DFT results

Task: estimate the PBE0 result for AlBP2 in P-4m2 (-1% uniaxial strain along [100]).
Answer: calculated electronic band gap 1.96 eV

Q: What does r2SCAN+rVV10 give for Te6BrCl2 in Cm?
A: The volume per atom is 32.5 Å³/atom.